Simulation summary

VKCl$_3$ (P-1) was studied in r2SCAN+U, where its unit cell volume (10 atoms) equals 254.3 Å³.
Within DFT-PBEsol, MnAu (Pm-3m) (remark: not the ground state) is found to have a unit cell volume (Z = 1) of 31.41 Å³.
Within PET-MAD-S 1.6 (machine-learned potential), IrGe4 (Ccce) (remark: doubtful: it relaxed to a cell whose proportions differ from the given one's by over 8%) is found to have a unit cell volume (Z = 4) of 346.6 Å³.
ZnHg$_2$Sn$_2$S$_5$ (R3m) was studied in DFT (r2SCAN), where its unit cell volume (hexagonal axes, 30 atoms) equals 831.7 Å³.
Cr$_6$S (P-31m) was studied in PET-MAD-S 1.6 (machine-learned potential), where its unit cell volume (7 atoms) equals 85.04 Å³.
Within MACE-MPA-0 (machine-learned potential), NbYb$_2$AsO$_8$ (I-4m2) is found to have a unit cell volume (Z = 2) of 358.2 Å³ and a volume per atom of 14.93 Å³.
Within DFT (r2SCAN), AuLuGe (P6$_3$mc) is found to have a unit cell volume of 119.9 Å³ and a number of atoms in the cell of 6.
Cs2Ni3Se4 (Fmmm) was studied in r2SCAN+rVV10, where its unit cell volume equals 936.4 Å³, its number of formula units Z equals 4 and its volume per atom equals 26.01 Å³.
Ni3In2Sn (P6/mmm) was studied in DFT (r2SCAN), where its unit cell volume (Z = 1) equals 101.8 Å³ and its volume per atom equals 16.97 Å³.
Within SevenNet-l3i5 (machine-learned potential), In$_{12}$Cr (Im-3) (remark: not the ground state) is found to have a unit cell volume (Z = 2) of 663.3 Å³ and a volume per atom of 25.51 Å³.
Within DFT-PBEsol, half-Heusler AuLiSb is found to have a unit cell volume (12 atoms) of 248.9 Å³.
RbSrLaTeO6 (F-43m) was studied in DFT (LDA), where its unit cell volume (40 atoms) equals 599.3 Å³.
Zn$_2$Mg (C2/c) was studied in PET-OMAD-S (machine-learned potential), where its unit cell volume (Z = 4) equals 192.1 Å³.
Sn$_2$Cs$_2$S$_5$ (C2/c) was studied in r2SCAN+rVV10, where its unit cell volume (Z = 8) equals 2421 Å³.
Within DFT-PBEsol, GaIn$_3$As$_4$ (Cm) is found to have a unit cell volume of 428.2 Å³ and a number of formula units Z of 2.
Within DFT (r2SCAN), NbTaNa$_2$O$_6$ (R3) is found to have a unit cell volume (hexagonal axes) of 356.1 Å³, a number of formula units Z of 3 and a volume per atom of 11.87 Å³.
Sn$_2$C$_3$Si$_3$ (Amm2) was studied in revTPSS, where its unit cell volume equals 239.6 Å³ and its number of atoms in the cell equals 16.
Within DFT (r2SCAN), Al$_4$FeMn (P4/mmm) (remark: doubtful) is found to have a unit cell volume (6 atoms) of 79.35 Å³.
Within vdW-DF2, Ag2IBr (P4/mmm) is found to have a unit cell volume of 122.0 Å³ and a number of atoms in the cell of 4.
Zn$_4$Rh$_3$ (R-3) was studied in DFT (r2SCAN), where its unit cell volume (hexagonal axes, Z = 6) equals 561.5 Å³.
Within hybrid DFT (HSE06), MnCo (Pm-3m) (remark: doubtful) is found to have a unit cell volume (Z = 1) of 28.35 Å³.
Within r2SCAN+rVV10, AlCuAg$_2$ (P4mm) is found to have a unit cell volume (Z = 1) of 59.81 Å³.
Within DFT-PBEsol, PbZnCu$_2$S$_4$ (Pmn2$_1$) is found to have a unit cell volume of 323.1 Å³, a number of atoms in the cell of 16 and a volume per atom of 20.20 Å³.
Within PBE+U, NaCoTi2O6 (P4mm) is found to have a unit cell volume (10 atoms) of 135.6 Å³ and a volume per atom of 13.56 Å³.